Calculated properties

r2SCAN+U gives BaCoTe₂O₈ (C2/m) a stiffness matrix element C44 of 23.4 GPa, a stiffness matrix element C55 of 27.9 GPa, a stiffness matrix element C66 of 14.0 GPa, a stiffness matrix element C15 of -16.8 GPa, a stiffness matrix element C25 of -5.8 GPa and a stiffness matrix element C35 of -9.9 GPa. r²SCAN predicts that Mg₅Ag₂Ga (Pbam) has a stiffness matrix element C11 of 99.5 GPa, a stiffness matrix element C12 of 29.5 GPa, a stiffness matrix element C13 of 24.1 GPa, a stiffness matrix element C22 of 95.5 GPa, a stiffness matrix element C23 of 50.0 GPa and a stiffness matrix element C33 of 99.0 GPa. r²SCAN gives Mn₆GaSnC₂ (P4/mmm) a stiffness matrix element C11 of 229 GPa, a stiffness matrix element C12 of 33.5 GPa, a stiffness matrix element C13 of 43.6 GPa, a stiffness matrix element C33 of 235 GPa, a stiffness matrix element C44 of 52.0 GPa and a stiffness matrix element C66 of 46.2 GPa. r²SCAN predicts that Pr₅Sn₃ (P6₃/mcm) has a stiffness matrix element C11 of 106 GPa, a stiffness matrix element C12 of 31.6 GPa, a stiffness matrix element C13 of 32.0 GPa, a stiffness matrix element C33 of 80.4 GPa and a stiffness matrix element C44 of 31.1 GPa.